Simulation summary

AlPS4 in I222 / r2SCAN+rVV10 / net moment per formula unit: 0.00 μB
Ti2ON in P4/mmm / r2SCAN / total spin moment: 0.00 μB per formula unit